compound  space group  method  result
Zr6Ti4Al3Sb3  P-62m  r2SCAN meta-GGA  zirconium 4d occupation number per atom 3.2; normalized first moment of the occupied Zr 4d projected density of states about EF -1.74 eV; titanium 3d occupation number per atom 3.0; normalized first moment of the occupied Ti 3d projected density of states about EF -1.41 eV; aluminum 3p occupation number per atom 2.5; normalized first moment of the occupied Al 3p projected density of states about EF -2.13 eV
Rb5Au2I  #140  r2SCAN meta-GGA  rubidium 4p occupation number per atom 6.0; normalized first moment of the occupied Rb 4p projected density of states about EF -13.47 eV; gold 5d occupation number per atom 9.9; normalized first moment of the occupied Au 5d projected density of states about EF -4.14 eV; iodine 5p occupation number per atom 5.7; normalized first moment of the occupied I 5p projected density of states about EF -4.77 eV
Pu2Ir3Al  #166  r2SCAN meta-GGA  aluminum 3p occupation number per atom 1.9; normalized first moment of the occupied Al 3p projected density of states about EF -3.65 eV
BaSrSiO4  #11  r2SCAN meta-GGA  barium 5p occupation number per atom 5.9; Ba 5p-band center vs. VBM (occupied states) -10.42 eV; silicon 3p occupation number per atom 0.9; Si 3p-band center vs. VBM (occupied states) -3.15 eV; oxygen 2p occupation number per atom 5.3; O 2p-band center vs. VBM (occupied states) -1.63 eV